{"formula": "Sb₃AsTe₃", "sg": "R-3m, #166", "xc": "r2SCAN+rVV10", "bulk modulus K [GPa]": 36}
{"formula": "Cd₂Sn₂AsP₃", "sg": "C2, #5", "case": "antisite Sn on the Cd sublattice, Δμ at the growth limit of lowest defect ΔHf", "xc": "r2SCAN+rVV10 with HSE06 band edges", "remark": "further charges may be stable", "formation energy in the +2 charge state with the Fermi level at the valence band maximum [eV]": -0.59, "formation energy in the +1 charge state with the Fermi level at the valence band maximum [eV]": 0.35, "formation energy in the 0 charge state with the Fermi level at the valence band maximum [eV]": 1.32}
{"formula": "lithium niobite (LiNbO₂)", "case": "electrons as charge carriers", "xc": "HSE06 with spin–orbit coupling", "Seebeck coefficient at 900 K and a carrier concentration of 1e+18 cm⁻³ [μV/K]": -843, "Seebeck coefficient at 900 K and a carrier concentration of 1e+19 cm⁻³ [μV/K]": -645, "Seebeck coefficient at 900 K and a carrier concentration of 1e+20 cm⁻³ [μV/K]": -448, "Seebeck coefficient at 900 K and a carrier concentration of 1e+21 cm⁻³ [μV/K]": -255}
{"formula": "CdPbSSe", "sg": "R3m, #160", "xc": "DFT-LDA", "enthalpy of formation [eV/atom]": -0.54}